Computed values

- Cu1 I1 N2 (space group Pmma, orthorhombic): r2SCAN meta-GGA formation energy -0.07 eV atom⁻¹
- Na3 Ra1 (space group P63/mmc, hexagonal): r2SCAN meta-GGA formation energy 0.04 eV atom⁻¹
- Ba1 Co1 H6 Li1 (space group Cm, monoclinic): r2SCAN meta-GGA formation energy -0.44 eV atom⁻¹
- C2 Hf1 Nb1 (space group I41/amd, tetragonal): r2SCAN meta-GGA formation energy -0.93 eV atom⁻¹
- Tb1 Tl1 (space group P4/mmm, tetragonal): r2SCAN meta-GGA formation energy -0.47 eV atom⁻¹
- Ag2 Au1 Ba3 Bi3 (space group Cmcm, orthorhombic), no spin: r2SCAN meta-GGA formation energy -0.84 eV atom⁻¹
- Mo3Ag (space group Pm-3m): r2SCAN meta-GGA formation energy 0.45 eV atom⁻¹
- Cs8Te3 (space group Pm-3m): GGA-PBE formation energy -0.81 eV atom⁻¹
- F1 O6 P2 Y1 (space group C2/m, monoclinic): r2SCAN meta-GGA formation energy -2.91 eV atom⁻¹
- Pt1 Sb1 Te1 (space group P3m1, trigonal): r²SCAN+rVV10 formation energy -0.40 eV atom⁻¹
- RhNiTi2 (space group P4/mmm): r2SCAN meta-GGA (remark: doubtful: it includes the strain energy of another functional's geometry) formation energy -0.57 eV atom⁻¹
- Cl1 Te1 Y1 (space group P21/m, monoclinic): vdW-DF-cx formation energy -1.83 eV atom⁻¹